{"formula": "TiNiGe", "sg": "R3m", "xc": "r2SCAN", "volume of the conventional unit cell (hexagonal axes) [Å³]": 520.9, "number of formula units Z": 12}
{"formula": "PbSn3S4", "sg": "Cmmm", "xc": "LAK", "unit cell volume [Å³]": 428.4, "number of formula units Z": 2}
{"formula": "LiCu3TiTe4", "sg": "P-43m", "xc": "WC", "volume of the conventional unit cell (9 atoms) [Å³]": 218.1}
{"formula": "BaSbO3", "sg": "R-3", "xc": "rMS-RPBEl", "unit cell volume (hexagonal axes, 30 atoms) [Å³]": 469.6}
{"formula": "9R lithium", "xc": "MEAM (force field)", "unit cell volume (hexagonal axes, 9 atoms) [Å³]": 191.3}
{"formula": "InSn", "sg": "R-3m", "xc": "MACE-MPA-0 (machine-learned potential)", "volume of the unit cell (hexagonal axes, Z = 3) [Å³]": 164.2, "volume per atom [Å³]": 27.37}
{"formula": "Sn5Ge6Si3", "sg": "R3m", "xc": "PET-OMat-S+D3(BJ) (machine-learned potential)", "unit cell volume (hexagonal axes) [Å³]": 1114, "number of formula units Z": 3}
{"formula": "BaPbTi2O6", "sg": "Fm-3m", "xc": "PBE", "cell volume (Z = 4) [Å³]": 511.1}
{"formula": "C11H8N2", "sg": "Fdd2", "xc": "r²SCAN+rVV10", "cell volume (168 atoms) [Å³]": 1638, "volume per atom [Å³]": 9.750}
{"formula": "CoB", "sg": "Cmcm", "xc": "optPBE-vdW", "cell volume (Z = 4) [Å³]": 63.14}
{"formula": "TaS2 (tantalum disulfide)", "sg": "Fmm2", "xc": "r²SCAN+D3(BJ)-ATM", "unit cell volume (Z = 4) [Å³]": 238.5}
{"formula": "BiBr3 (bismuth bromide)", "sg": "P21/c", "xc": "rev-vdW-DF2", "volume of the unit cell [Å³]": 284.4, "number of formula units Z": 2}
{"formula": "MnCoPt6", "sg": "P4/mmm", "xc": "PBEsol", "volume of the conventional unit cell [Å³]": 114.5, "number of atoms in the cell": 8, "volume per atom [Å³]": 14.31}
{"formula": "Sr2CaPBi", "sg": "P4/mmm", "xc": "M06-SX", "unit cell volume (Z = 1) [Å³]": 180.7}
{"formula": "Sc3RuGa3Ge2", "sg": "P-62m", "xc": "HSE06", "volume of the conventional unit cell (9 atoms) [Å³]": 156.4}
{"formula": "Al2NP", "sg": "R3m", "xc": "MACE-MPA-0+D3(BJ) (machine-learned potential)", "cell volume V (hexagonal axes, Z = 3) [Å³]": 176.7}
{"formula": "La3Pd2Si2N3", "sg": "I4/mmm", "xc": "r2SCAN", "volume of the conventional unit cell [Å³]": 343.3, "number of formula units Z": 2}
{"formula": "BiCo2O6", "sg": "P-31m", "xc": "r²SCAN+U", "unit cell volume (9 atoms) [Å³]": 91.80, "volume per atom [Å³]": 10.20}
{"formula": "tetragonal barium peroxide", "sg": "I4/mmm", "xc": "SevenNet-0 (machine-learned potential)", "volume of the conventional unit cell [Å³]": 104.3, "number of atoms in the cell": 6}
{"formula": "PbCdSSe", "sg": "R3m", "xc": "PBEsol", "unit-cell volume (hexagonal axes, Z = 3) [Å³]": 286.6}
{"formula": "SmAgS2", "sg": "I41md", "xc": "r2SCAN", "unit cell volume (Z = 4) [Å³]": 368.8, "volume per atom [Å³]": 23.05}
{"formula": "Pt5Zn3", "sg": "Pbam", "xc": "r2SCAN", "unit cell volume [Å³]": 232.1, "number of atoms in the cell": 16}
{"formula": "Mn5Rh", "sg": "Amm2", "xc": "r2SCAN", "unit cell volume (Z = 2) [Å³]": 132.1, "volume per atom [Å³]": 11.01}
{"formula": "LuTaPtZn", "sg": "P4mm", "xc": "r2SCAN", "volume of the unit cell (4 atoms) [Å³]": 72.80}
{"formula": "B4P3Sb", "sg": "Amm2", "xc": "PET-MAD-S 1.6+D3(BJ) (machine-learned potential)", "unit cell volume (Z = 2) [Å³]": 207.5, "volume per atom [Å³]": 12.97}
{"formula": "CuFeP2", "sg": "P21/m", "xc": "PBEsol", "unit cell volume [Å³]": 97.02, "number of atoms in the cell": 8}
{"formula": "Pb3CdSe4", "sg": "C2/m", "xc": "rSCAN", "cell volume V [Å³]": 442.5, "number of formula units Z": 2}
{"formula": "Fe17Ti6O32", "sg": "P1", "xc": "r²SCAN+U", "volume of the unit cell (55 atoms) [Å³]": 619.9}
{"formula": "zinc blende aluminum phosphide", "xc": "optB88-vdW", "volume of the conventional unit cell (8 atoms) [Å³]": 169.8}
{"formula": "SmErO3", "sg": "Pnma", "xc": "r²SCAN+rVV10", "cell volume [Å³]": 281.8, "number of atoms in the cell": 20}
{"formula": "Ni6Zn5Ga", "sg": "P2/m", "xc": "r2SCAN", "cell volume V (12 atoms) [Å³]": 139.4}
{"formula": "Ti5Pd", "sg": "Cmmm", "xc": "r2SCAN", "unit cell volume [Å³]": 197.6, "number of formula units Z": 2}